Crystal & Symmetry & System & Method & Remark & Result \\
\hline
OSiSr₃ & #62 & - & r2SCAN+rVV10 & - & mean phonon frequency (Sr) 116 cm-1; mean phonon frequency (Si) 185 cm-1; mean phonon frequency (O) 309 cm-1 \\
BiPSi & #7 & - & r2SCAN+rVV10 & - & colour CIELAB (L*) 66; colour CIELAB (a*) -1; colour CIELAB (b*) -7; colour CIELAB (C*) 7 \\
K₂O₇Se₂ & #15 & - & r2SCAN & - & r2SCAN gap without the coupling 4.03 eV \\
Sr2CrNbO6 & C2/m & +1% uniaxial strain along [010] & r2SCAN+rVV10 & not the ground state & net magnetic moment 0.30 μB per atom \\
Bi₂Se₃O₁₀(100)/strontium fluoride (111) junction & - & - & r2SCAN+rVV10 & - & work of separation 0.444 J/m²; shortest distance across 2.08 Å; interface dipole 1.02 eV \\
AlInSe₂Te₂Zn & #1 & - & r2SCAN+rVV10 & - & vibrational free energy (50 K) 27 meV/atom; vibrational free energy (100 K) 21 meV/atom; vibrational free energy (200 K) -2 meV/atom; vibrational free energy (298 K) -37 meV/atom; vibrational free energy (600 K) -187 meV/atom; vibrational free energy (1000 K) -444 meV/atom \\
C₃SiV₆ & #11 & - & r2SCAN & - & shear modulus 123 GPa; Young's modulus 316 GPa \\
MnFe2In & P4/mmm & - & PET-OMat-S (machine-learned potential) & - & formation energy 0.20 eV per atom \\
BiO₁₀TaW₂ & #38 & - & HSE06 & - & calculated band gap 1.84 eV \\
AlGaS₂Se₂Zn & #16 & - & HSE06 & - & calculated band gap 2.81 eV \\
monolayer phosphorene stacked on monolayer gallium germanium telluride & - & - & r2SCAN+rVV10 with HSE06 band edges & this method failed a lab check: barrier for holes & hole barrier from the lower sheet into the upper -0.00469 eV \\
O₇TcY₃ & #20 & - & r2SCAN & - & formation energy -3.19 eV per atom \\
Ca₂O₈V₃ & #12 & calculated at 600 K & r2SCAN+U & - & lattice thermal conductivity within one 100 nm grain (a) 2.3 W/(m K); lattice thermal conductivity within one 100 nm grain (b) 2.8 W/(m K); lattice thermal conductivity within one 100 nm grain (c) 3.1 W/(m K) \\
titanium nickel tin (110)/gallium antimonide (110) junction & - & - & r2SCAN+rVV10 & - & work of separation 2.47 J/m²; shortest distance across 2.50 Å; interface dipole 0.09 eV \\
AgO₆PtTe & #15 & calculated at 300 K & r2SCAN & - & frequency below which heat is carried (50%) 65 cm-1; frequency below which heat is carried (90%) 153 cm-1 \\
AuNi₉Ta₂ & #123 & - & r2SCAN & - & net spin moment (with spin-orbit coupling) 0.39 μB per formula unit \\